Calculated properties

TmWO4Br (space group P-1) by r2SCAN -> stiffness coefficient c11 105 GPa, stiffness coefficient c12 31.6 GPa, stiffness coefficient c13 43.7 GPa, stiffness coefficient c22 140 GPa, stiffness coefficient c23 30.3 GPa, stiffness coefficient c33 125 GPa
Ca2Ta2O7 (space group C2/m, No. 12) by r2SCAN -> energy offset between the first and second valence bands 0.13 eV
Y2SnS (space group R3m, No. 160) by r2SCAN -> reflectance (λ = 450 nm) 45 %, reflectance (λ = 550 nm) 57 %, reflectance (λ = 633 nm) 56 %, reflectance (λ = 650 nm) 56 %
amorphous Y40O60 (at.%), F on the O site, arithmetic mean over sites by HSE06 (remark: this method missed its lab check; a learned potential made the glass; only 1 of 6 sites gave a value) -> Et − EV, vertical transition 0 → +1 2.97 eV, unrelaxed charge transition level, energy below E_CBM, 0 → +1 in the 0 geometry 2.14 eV, Et − EV, vertical transition -1 → 0 3.36 eV, unrelaxed charge transition level, energy below E_CBM, -1 → 0 in the -1 geometry 1.74 eV
F-43m InAs (110) covered by P-4m2 InGaAs2 (112) [zincblende (110)], fit 2 by r2SCAN+rVV10 (remark: not checked against measurements) -> barrier height for holes going from the film to the substrate 0.07 eV, barrier height for electrons going from the substrate to the film 0.27 eV
SrZnAs2 (space group I4/mmm, No. 139) by r2SCAN -> real part of the relative permittivity at 633 nm 3.6, Im(ε) at 633 nm 1.8
Lu2O2(O2) (space group C2/m, No. 12), C on the O site, 4i site at (0.4, 0, 0.55) by r2SCAN with HSE06 band edges -> unpaired-electron count n_unp at a net charge of +2 0.00, unpaired-electron count n_unp at a net charge of -1 1, unpaired-electron count n_unp at a net charge of -2 0.00
Rh2InSn (space group P4/mmm) by PBEsol -> softest optical mode frequency at q = 0 (negative if unstable) 107.5 1/cm, ρab (phonon-limited, 300 K) 27.04 uOhm cm, ρph(300 K) along c 14.32 uOhm cm, electron-phonon coupling strength λ 0.550, electron mean free path (EMFP) at 300 K 6.700 nm
BaF2 (space group P-62m, No. 189) by r2SCAN -> ∂Eg/∂p 34.9 meV/GPa, calculated change in band gap per unit volumetric strain -2.39 eV, calculated direct-gap volume deformation potential aV -2.39 eV, bulk modulus B 68.4 GPa [measured: BaF2 (Fm-3m): bulk modulus = 58.4 GPa (single crystal, 298 K, from single-crystal elastic constants)]
LiMg2Ga4 (space group I4/mmm, No. 139) by r2SCAN -> density 4.51 g/cm^3, energy above the convex hull of competing phases 110 meV atom⁻¹, cohesive energy per atom 2.46 eV/atom, N(EF) 0.31 per eV per atom
Nb7Ru (space group I4/mmm) by r2SCAN -> unscreened plasma frequency 6.6 eV, RMS Fermi speed 0.59 ×10⁶ m/s, electronic density of states N(EF) for both spin directions 0.81 per eV per atom, electron-phonon coupling parameter λep 0.50, electron-phonon coupling parameter for transport 0.49, phonon energy ħω where cumulative λtr(ω) reaches λtr/2 20 meV
La2W4SiGe3C2 (space group I4mm, No. 107), uniaxially strained by +1.6% along [110] by r2SCAN -> electronic density of states near the Fermi level (within about 0.4 eV) 0.403 states/eV per atom, strain energy Es 4.932 meV atom⁻¹, σ_uniaxial (tensile > 0) 5.793 GPa
Ti2MnPt2CuSn2 (space group P-4m2, No. 115) by r2SCAN (remark: doubtful) -> softest optical mode frequency at q = 0 (negative if unstable) 55.51 1/cm
LiAlTeSe (space group Cc, No. 9), (010) slab, atoms: as cut by r2SCAN+rVV10 -> surface semi-local DFT ionization potential (IP) 5.57 eV, surface EA (semi-local DFT) 2.82 eV
Lu2Si2O7 (space group C2/m, No. 12) by MACE-MPA-0 (machine-learned potential) -> ΔHf -3.5 eV/atom
Hf5C4N (space group C2/m, No. 12) by r2SCAN -> lattice parameter along the a axis 10.83 Å, cell length b 3.268 Å, unit cell dimension c 8.000 Å, density 12.86 g/cm^3, nearest-neighbor distance averaged over all atoms 2.297 Å, β angle of the conventional unit cell 119.5 °
Sr2USe4 (space group Pbam, No. 55) by HSE06 -> calculated energy band gap 2.4 eV
Al3GaO4 (space group P1, No. 1), uniaxially strained by -1.2% along [001] by HSE12 -> calculated energy band gap 3.7 eV
Fm-3m Ir (111)/Fm-3m RbCl (100) interface by r2SCAN+rVV10 (remark: this method failed a lab check: work of separation) -> interface separation energy 0.477 J/m^2
Ru2SeS3 (space group P2_1, No. 4), (001) slab, terminated by SeS over 2 Ru, from the bulk band edges by HSE06 -> surface electron affinity (EA) 4.3 eV
SrTe2 (space group I4/mcm, No. 140), electron carriers by HSE06 + spin-orbit coupling -> maximum power factor divided by relaxation time at 300 K 45 ×10¹⁰ W/(m K² s), maximum power factor divided by relaxation time at 600 K 120 ×10¹⁰ W/(m K² s), maximum power factor divided by relaxation time at 900 K 160 ×10¹⁰ W/(m K² s)
SrLa2Zn (space group P4/mmm, No. 123) by r2SCAN -> real part of the relative permittivity at 633 nm -5.9, Im(ε) at 633 nm 12
Fr2S2 (space group Immm) by r2SCAN+rVV10 -> phonon cutoff frequency 482 1/cm, average phonon frequency 112 1/cm, Debye temperature θD from the average phonon frequency 214 K, max. phononic bandgap width 320 1/cm, zero-point energy correction 20.8 meV atom⁻¹, cv at 298 K 0.187 J g⁻¹ K⁻¹
KPb2Cl5 (space group P2_1/c, No. 14) by r2SCAN+rVV10 -> energy above hull (E_hull) 0.0 meV atom⁻¹, cohesive energy per atom 3.40 eV/atom, density 4.87 g/cm^3, ΔEf with SOC -1.608 eV/atom [measured: density = 4.629 g/cm³ (monoclinic)]